DFT results

We ran r2SCAN on CaPt4Al6 in P-6m2 (remark: metallic, and in good metals electrons carry most of the heat) and found that its K/G is 3.20, its longitudinal speed of sound is 4.79 km s⁻¹, its sound velocity vT (shear mode) is 2.25 km s⁻¹, its average elastic wave velocity vm is 2.53 km s⁻¹, its characteristic Debye temperature Θ is 295 K and its glass limit of κ_lat is 0.79 W/(m·K).

We ran r2SCAN on La2Ni2Sn in P4/mbm (remark: metallic, and in good metals electrons carry most of the heat) and found that its K/G is 2.81, its longitudinal speed of sound is 3.70 km s⁻¹, its sound velocity vT (shear mode) is 1.82 km s⁻¹, its average elastic wave velocity vm is 2.04 km s⁻¹, its characteristic Debye temperature Θ is 216 K and its glass limit of κ_lat is 0.51 W/(m·K).

We ran r2SCAN on Y8Ag2In in C2/m (remark: metallic, and in good metals electrons carry most of the heat) and found that its K/G is 2.13, its longitudinal speed of sound is 3.95 km s⁻¹, its sound velocity vT (shear mode) is 2.13 km s⁻¹, its average elastic wave velocity vm is 2.37 km s⁻¹, its characteristic Debye temperature Θ is 230 K and its glass limit of κ_lat is 0.48 W/(m·K).

When Sc2NiRh in P4/mmm, no. 123 is calculated with r2SCAN (remark: metallic, and in good metals electrons carry most of the heat), the K/G is 2.36, the longitudinal speed of sound is 5.64 km s⁻¹, the sound velocity vT (shear mode) is 2.93 km s⁻¹, the average elastic wave velocity vm is 3.28 km s⁻¹, the characteristic Debye temperature Θ is 387 K and the glass limit of κ_lat is 1.0 W/(m·K).

We ran r2SCAN+rVV10 on ordered Hg0.8Cd0.2Se in P3m1, no. 156 and found that its K/G is 4.28, its longitudinal speed of sound is 3.04 km s⁻¹, its sound velocity vT (shear mode) is 1.28 km s⁻¹, its average elastic wave velocity vm is 1.45 km s⁻¹, its characteristic Debye temperature Θ is 141 K and its glass limit of κ_lat is 0.33 W/(m·K).

We ran r2SCAN+rVV10 on C6H6NO8PrS in P-1, no. 2 and found that its K/G is 2.13, its longitudinal speed of sound is 5.02 km s⁻¹, its sound velocity vT (shear mode) is 2.70 km s⁻¹, its average elastic wave velocity vm is 3.01 km s⁻¹, its characteristic Debye temperature Θ is 411 K and its glass limit of κ_lat is 1.2 W/(m·K).

We ran r2SCAN on Ti2FeIr2CuGa2 in P-4m2, no. 115 (remark: metallic, and in good metals electrons carry most of the heat) and found that its K/G is 3.05, its longitudinal speed of sound is 4.95 km s⁻¹, its sound velocity vT (shear mode) is 2.36 km s⁻¹, its average elastic wave velocity vm is 2.66 km s⁻¹, its characteristic Debye temperature Θ is 330 K and its glass limit of κ_lat is 0.94 W/(m·K).

When Ce2O2Te in I4/mmm, no. 139 is calculated with r2SCAN, the K/G is 1.96, the longitudinal speed of sound is 4.19 km s⁻¹, the sound velocity vT (shear mode) is 2.31 km s⁻¹, the average elastic wave velocity vm is 2.57 km s⁻¹, the characteristic Debye temperature Θ is 275 K and the glass limit of κ_lat is 0.63 W/(m·K).